Computed values

compound & symmetry & functional & volume [Å³/atom] \\
\hline
FeMnCs$_2$Cl$_6$ & No. 38 & r2SCAN+rVV10 & 26.2 \\
SnRbAs & No. 186 & r2SCAN+rVV10 & 33.3 \\